wurtzite AlAs, Al_{i} center, in the growth regime where the defect forms most readily by r2SCAN with HSE06 band edges (remark: further charges may be stable) -> formation energy (E_F = E_g/2) 2.86 eV
Zn3BeSe4 (space group I-42m), F_{Se} center, in the growth regime where the defect forms most readily by r2SCAN with HSE06 band edges -> formation energy (E_F = E_g/2) 2.05 eV
La2Zr2O7 (space group C2/m), V_{O} center, 2c site (0, 0, 0.5), most favorable growth conditions for this defect by r2SCAN with HSE06 band edges -> formation energy (E_F = E_g/2) -0.48 eV
Ag3NSeO3 (space group R3c), C_{N} center, μ_i fixed by the host's decomposition phases by r2SCAN with HSE06 band edges -> formation energy (E_F = E_g/2) 4.14 eV
ordered Mg0.125Zn0.875O (space group P3m1), O_{i} center, in the growth regime where the defect forms most readily by r2SCAN with HSE06 band edges (remark: further charges may be stable) -> formation energy (E_F = E_g/2) 2.91 eV
olivine Mg2GeO4, F_{O} center, Wyckoff 8d, x = 0.16, y = 0.52, z = 0.27, optimal growth conditions for forming this defect by r2SCAN with HSE06 band edges (remark: further charges may be stable) -> formation energy (E_F = E_g/2) 0.50 eV
ordered Mg0.5Cd0.25Zn0.25Se (space group I-42m), Mg_{Zn} center, in the growth regime where the defect forms most readily by r2SCAN+rVV10 with HSE06 band edges -> formation energy (E_F = E_g/2) -0.01 eV
Cu2BeSiTe4 (space group I-42m), Al_{Be} center, in the growth regime where the defect forms most readily by r2SCAN+rVV10 with HSE06 band edges (remark: further charges may be stable) -> formation energy (E_F = E_g/2) 0.60 eV
hexagonal GeO2, Ge_{i} center, in the growth regime where the defect forms most readily by r2SCAN with HSE06 band edges (remark: further charges may be stable) -> formation energy (E_F = E_g/2) 1.33 eV
ordered CuIn0.5Al0.5Te2 (space group I-4), V_{Cu} center, 2c site (0, 0.5, 0.25), most favorable growth conditions for this defect by r2SCAN+rVV10 with HSE06 band edges -> formation energy (E_F = E_g/2) -0.30 eV
ordered Mg0.5Cd0.5Te0.75Se0.25 (space group C2), Co_{Mg} center, in the growth regime where the defect forms most readily by r2SCAN+rVV10 with HSE06 band edges -> formation energy (E_F = E_g/2) 0.56 eV
InSiTe (space group R-3m), H_{i} center, in the growth regime where the defect forms most readily by r2SCAN+rVV10 with HSE06 band edges -> formation energy (E_F = E_g/2) 1.51 eV
BaAgAs (space group P63/mmc), K on Ba's site, in the growth that favours it most by r2SCAN+rVV10 with HSE06 band edges -> formation energy (E_F = E_g/2) -0.34 eV
Sr3W2O9 (space group C2/c), H_{i} center, in the growth regime where the defect forms most readily by r2SCAN with HSE06 band edges -> formation energy (E_F = E_g/2) -0.09 eV
Ba5Sb4 (space group Cmce), Sn_{Sb} center, at (0, 0.11, 0.61), Wyckoff 8f, defect E_form minimized over allowed chemical potentials by r2SCAN+rVV10 with HSE06 band edges (remark: further charges may be stable) -> formation energy (E_F = E_g/2) 0.11 eV
ordered CuAlTe0.5Se1.5 (space group C2), Al_{Cu} center, in the growth regime where the defect forms most readily by r2SCAN with HSE06 band edges (remark: further charges may be stable) -> formation energy (E_F = E_g/2) 1.77 eV
KNdS2 (space group R-3m), V_{K} center, in the growth regime where the defect forms most readily by r2SCAN+rVV10 with HSE06 band edges (remark: further charges may be stable) -> formation energy (E_F = E_g/2) 0.70 eV
Sr3Mg2Cu2As4 (space group P-3m1), La_{Sr} center, lattice site 1a (0 0 0), growth environment most favourable for its incorporation by r2SCAN with HSE06 band edges (remark: further charges may be stable) -> formation energy (E_F = E_g/2) 0.78 eV
alpha-TiNI (space group Pmmn), I_{i} center, μ_i fixed by the host's decomposition phases by r2SCAN+rVV10 with HSE06 band edges -> formation energy (E_F = E_g/2) 2.07 eV
BaSr4Au2O8 (space group I4/mmm), La_{Sr} center, in the growth regime where the defect forms most readily by r2SCAN with HSE06 band edges (remark: further charges may be stable) -> formation energy (E_F = E_g/2) 0.40 eV
MgZn2S3 (space group Imm2), H_{i} center, in the growth regime where the defect forms most readily by r2SCAN with HSE06 band edges -> formation energy (E_F = E_g/2) 1.98 eV
SrSeO3 (space group P21/c), Li on Sr's site, in the growth that favours it most by r2SCAN+rVV10 with HSE06 band edges (remark: further charges may be stable) -> formation energy (E_F = E_g/2) 0.22 eV
Cu2CdSiSe3S (space group Cm), Mg_{Cu} center, in the growth regime where the defect forms most readily by r2SCAN with HSE06 band edges (remark: further charges may be stable) -> formation energy (E_F = E_g/2) 0.80 eV
ordered Cd0.75Zn0.25Se (space group P-43m), F_{Se} center, in the growth regime where the defect forms most readily by r2SCAN+rVV10 with HSE06 band edges -> formation energy (E_F = E_g/2) 0.85 eV
Rb2NaHoF6 (space group I4/m), holmium-on-sodium antisite defect, in the growth that favours it most by r2SCAN with HSE06 band edges (remark: further charges may be stable) -> formation energy (E_F = E_g/2) -4.41 eV
In3AsSe6 (space group P-1), Se_{i} center, in the growth regime where the defect forms most readily by r2SCAN+rVV10 with HSE06 band edges -> formation energy (E_F = E_g/2) 0.83 eV
MgCoBO4 (space group Pnma), Li on Mg's site, in the growth that favours it most by r2SCAN with HSE06 band edges -> formation energy (E_F = E_g/2) 1.05 eV
La2ZnPtO6 (space group P21/c), V_{Zn} center, in the growth regime where the defect forms most readily by r2SCAN with HSE06 band edges (remark: further charges may be stable) -> formation energy (E_F = E_g/2) 0.25 eV
Sr2ZnS3 (space group Pnma), V_{S} center, 4c site (0.37, 0.25, 0.57), most favorable growth conditions for this defect by r2SCAN with HSE06 band edges (remark: further charges may be stable) -> formation energy (E_F = E_g/2) 1.45 eV
Te2SO7 (space group Pmn21), O vacancy, site 2a at 0 0.06 0.91, in the growth that favours it most by r2SCAN+rVV10 with HSE06 band edges (remark: further charges may be stable; The perfect crystal gains by a distortion that a defect or a carrier set off in another calculation, so it is probably unstable at 0 K, and these numbers are for the undistorted form) -> formation energy (E_F = E_g/2) 1.19 eV
Sr3Al3Ge2SbO14 (space group P321), V_{Sb} center, in the growth regime where the defect forms most readily by r2SCAN with HSE06 band edges (remark: further charges may be stable) -> formation energy (E_F = E_g/2) 6.86 eV
Mg2TeSe (space group Cm), Te vacancy, site 2a at 0.67 0 0.53, in the growth that favours it most by r2SCAN+rVV10 with HSE06 band edges (remark: further charges may be stable) -> formation energy (E_F = E_g/2) 1.96 eV